crystal, space group, case, method, result
RbN3, P4/mmm, on the lattice of KN3, PBEsol, static permittivity 5
Mg3Ag7In2(114), "I4/mmm, no. 139", -, r2SCAN, surface energy 0.9 J/m2